compound & symmetry & method & result \\
\hline
HfSeS & C2/m & r2SCAN+rVV10 & hole density-of-states effective mass 0.56 m_e; effective DOS N$_v$ (T = 300 K) 1e+19 per cm³; valence-band separation E$_{v1}$ − E$_{v2}$ 0.11 eV \\
monoclinic UGaBr$_6$ & C2/m & r2SCAN+rVV10 & hole density-of-states effective mass 3.5 m_e; effective DOS N$_v$ (T = 300 K) 1.6e+20 per cm³; separation of the two highest valence bands in the VBM spin channel 0.26 eV \\
monoclinic IrNaCl$_4$ & C2/m & r2SCAN+rVV10 & hole density-of-states effective mass 4.6 m_e; effective DOS N$_v$ (T = 300 K) 2.5e+20 per cm³; valence-band separation E$_{v1}$ − E$_{v2}$ 0.00 eV \\
monoclinic PbLiSbS$_3$ & P2$_1$/m & r2SCAN meta-GGA & hole density-of-states effective mass 0.85 m_e; effective DOS N$_v$ (T = 300 K) 2e+19 per cm³; valence-band separation E$_{v1}$ − E$_{v2}$ 0.13 eV \\
monoclinic CeIBr$_3$ & C2/m & r2SCAN+rVV10 & hole density-of-states effective mass 13 m_e; effective DOS N$_v$ (T = 300 K) 1.1e+21 per cm³; valence-band separation E$_{v1}$ − E$_{v2}$ 0.00 eV \\
monoclinic KH$_2$At & P2$_1$/m & r2SCAN+rVV10 & hole density-of-states effective mass 3.2 m_e; effective DOS N$_v$ (T = 300 K) 1.5e+20 per cm³; valence-band separation E$_{v1}$ − E$_{v2}$ 0.04 eV \\
monoclinic CsN$_2$H$_6$Cl & C2/c & r2SCAN+rVV10 & hole density-of-states effective mass 12 m_e; effective DOS N$_v$ (T = 300 K) 1.1e+21 per cm³; valence-band separation E$_{v1}$ − E$_{v2}$ 0.00 eV \\
PbV(OH)2F3 & P-1 & r2SCAN+U+rVV10 & hole density-of-states effective mass 8.0 m_e; effective DOS N$_v$ (T = 300 K) 5.7e+20 per cm³; separation of the two highest valence bands in the VBM spin channel 0.02 eV \\
triclinic SrC$_4$O$_4$·3H$_2$O & P$\bar{1}$ & r2SCAN+rVV10 & hole density-of-states effective mass 9.1 m_e; effective DOS N$_v$ (T = 300 K) 6.9e+20 per cm³; valence-band separation E$_{v1}$ − E$_{v2}$ 0.00 eV \\
trigonal WNb$_2$Se$_4$S$_2$ & P3m1 & HSE06 hybrid DFT & hole density-of-states effective mass 0.70 m_e; effective DOS N$_v$ (T = 300 K) 1.5e+19 per cm³ \\